Simulation summary

CsKIn2O2 (Cm) | MACE-MPA-0 (machine-learned potential) | volume of the conventional unit cell 331.3 Å³ | number of formula units Z 2